Calculated properties

At the r2SCAN + SOC level, p-type carriers in CaBaAs$_{2}$O$_{7}$ in P$\bar{1}$, No. 2 (remark: The holes are so heavy that they may hop rather than move in bands, which the calculation assumes) shows a Seebeck coefficient at 600 K and a carrier concentration of 1e+18 cm⁻³ of 802 uV/K, a Seebeck coefficient at 600 K and a carrier concentration of 1e+19 cm⁻³ of 604 uV/K, a Seebeck coefficient at 600 K and a carrier concentration of 1e+20 cm⁻³ of 405 uV/K and a Seebeck coefficient at 600 K and a carrier concentration of 1e+21 cm⁻³ of 206 uV/K.